formula  space group  method  result
AmLiO8W2  P2/c  r2SCAN meta-GGA  total magnetic moment per formula unit 6.0 μB
B16Rh3Zr7  R-3m  r2SCAN meta-GGA  total magnetic moment per formula unit 0.00 μB
Mg2N5Nb3  C2/m  r2SCAN meta-GGA  magnetic moment 0.00 μB/formula unit
BaAgZnSb2  P4/nmm  r2SCAN meta-GGA  net moment 0.00 μB/formula unit
beta-O3S  P21/c  r2SCAN meta-GGA  net magnetic moment per f.u. 0.00 μB
KV5Te8  C2/m  r2SCAN+rVV10  total spin moment 10.01 μB per formula unit
CuPtS2  P6222  r2SCAN+rVV10  net moment 0.00 μB/formula unit
NaV(AsO4)(CO3)  P21  r2SCAN+U  total spin moment 1.00 μB/formula unit